{"formula": "TiNiIn5", "sg": "P4/mmm", "xc": "BEEF-vdW", "volume [Å³/atom]": 22}
{"formula": "TmDyNa₂Te₄", "sg": "P2/m", "xc": "r2SCAN+rVV10 shifted to the HSE06 gap", "remark": "4f levels left out", "computed onset above band gap [eV]": 1.12, "onset of direct absorption at 10 per μm [eV]": 2.98, "direct absorption at 589 nm [per μm]": 0.031, "efficiency of an ideal solar cell 0.5 μm thick by direct absorption [%]": 4.4}
{"formula": "ZnPt₄Sc₂Si₃", "sg": "P4̄m2", "xc": "vdW-DF3-opt2", "density of states within about 0.4 eV of the Fermi level [states/eV per atom]": 0.572}
{"formula": "Ruddlesden-Popper Zr₃Ba₄S₁₀", "sg": "I4/mmm", "xc": "r2SCAN+rVV10", "highest mode slope [cm-1/GPa]": 8.2, "highest mode Gruneisen parameter": 1.41, "least Gruneisen parameter of modes from 50 cm-1": -0.1, "bulk modulus [GPa]": 70}
{"formula": "hexagonal Ge₂Sb₂Te₅", "xc": "r2SCAN+D4", "formation energy [eV/atom]": -0.1, "measured": "formation enthalpy = -96.16 kJ/mol (layered tetradymite-like, 298 K, silver-saturated, extrapolated from 455-505 K, EMF of galvanic cells)"}
{"formula": "Bi₂Mg₂Sr", "sg": "P3̄m1", "xc": "r2SCAN+rVV10", "volume [Å³/atom]": 32}
{"formula": "Rb2NaMnF6", "sg": "I4/mmm", "xc": "r2SCAN+U", "magnetisation [T]": 0.31}
{"formula": "V3W2Al", "sg": "P4/mmm", "xc": "PBEsol", "lowest optical phonon at the zone centre (negative if imaginary) [cm⁻¹]": 106.3, "resistivity from phonons at 300 K (in the basal plane) [μΩ cm]": 29.58, "resistivity from phonons at 300 K (along c) [μΩ cm]": 41.40, "electron-phonon coupling constant λ": 0.333, "electrons' mean free path at 300 K [nm]": 5.273}
{"formula": "SiC", "sg": "P3m1", "case": "+1% biaxial strain in the (11-20) plane", "xc": "MGGAC", "mean electron effective mass [m_e]": 0.36, "measured": "unstrained SiC (α, wurtzite, P63mc): electron mass = 0.6 m_e"}
{"formula": "BaBr₂O₆", "sg": "Fdd2", "xc": "r2SCAN", "nearest neighbours (Br–O) [Å]": 1.65, "nearest neighbours (Ba–O) [Å]": 2.72}
{"formula": "CoAuO2", "sg": "P63/mmc", "xc": "r2SCAN", "shear modulus [GPa]": 75, "Young's modulus [GPa]": 200}
{"formula": "MnHP₂O₇", "sg": "P2₁/c", "xc": "r2SCAN+U", "net magnetic moment [μB/atom]": 0.0}
{"formula": "In₂Ag₄CaSr", "sg": "R3̄m", "xc": "r2SCAN", "states at the Fermi level [per eV per atom]": 0.41}
{"formula": "SiC3N4", "sg": "Pm", "xc": "PBEsol", "bulk modulus [GPa]": 261}
{"formula": "In₃Ni₂", "sg": "P3̄m1", "case": "2p core orbital of nickel, reference: NiAl, in space group 221", "xc": "r2SCAN", "binding energy from the Fermi level [eV]": 852.32, "binding energy shift [eV]": -0.48, "initial state part of the shift [eV]": -0.46, "screening part of the shift [eV]": -0.02}
{"formula": "Ti₄C₃N", "sg": "Pm3̄m", "xc": "r2SCAN", "superconducting gap [meV]": 0.048, "London penetration depth [nm]": 48, "coherence length [nm]": 2100, "Sommerfeld coefficient with phonon enhancement [mJ/(K² mol of formula units)]": 5.5, "states of both spins at Fermi level [per eV per atom]": 0.21, "plasma energy [eV]": 4.8}
{"formula": "RuCo₂Sc₈", "sg": "C2/m", "xc": "r2SCAN", "volume [Å³/atom]": 20}
{"formula": "SrO2", "sg": "I4/mmm", "case": "(105) surface, ending in half a plane of SrO2 over SrO2", "xc": "r2SCAN", "filled surface states above valence top [eV]": 0.29, "empty surface states below conduction bottom [eV]": 0.23, "tensile surface stress averaged over directions [N/m]": 0.0}
{"formula": "non-crystalline In₀.₅Ga₀.₂₈Zr₀.₂₂O₁.₆₁", "xc": "r2SCAN with HSE06's shift", "remark": "a learned potential made the glass", "refractive index at 633 nm": 2.069}
{"formula": "antiperovskite BiSr₃N", "case": "oxygen at the bismuth position", "xc": "r2SCAN+rVV10 with HSE06 band edges", "zero phonon line (hole capture at charge 0) [eV]": 0.49, "relaxation energy (hole capture at charge 0) [eV]": 0.39, "mean phonon energy (hole capture at charge 0) [meV]": 27, "lower bound on the Huang Rhys factor (hole capture at charge 0)": 14.1, "classical barrier to nonradiative capture (hole capture at charge 0) [eV]": 0.01}
{"formula": "PdMnO₄", "sg": "C2/m", "xc": "r2SCAN+U+rVV10 and HSE06", "static dielectric constant": 13}
{"formula": "In₃PtSc₄", "sg": "P4/mmm", "xc": "r2SCAN", "states at Fermi level with spin-orbit coupling [per eV per atom]": 0.65}
{"formula": "Ga₂Cu₂Ba", "sg": "I4/mmm", "xc": "r2SCAN", "electrons per atom (filled shells, Ba 5p)": 6.0, "band centre from the Fermi level (filled shells, Ba 5p) [eV]": -13.70, "electrons per atom (filled shells, Cu 3d)": 9.7, "band centre from the Fermi level (filled shells, Cu 3d) [eV]": -3.33, "electrons per atom (filled shells, Ga 4s)": 1.5, "band centre from the Fermi level (filled shells, Ga 4s) [eV]": -6.16}
{"formula": "rutile MgF₂", "case": "oxygen at the fluorine position", "xc": "r2SCAN with HSE06 band edges", "transition level above valence band (+1/0) [eV]": 1.33, "transition level below conduction band (+1/0) [eV]": 8.14, "transition level above valence band (0/-1) [eV]": 5.16, "transition level below conduction band (0/-1) [eV]": 4.32}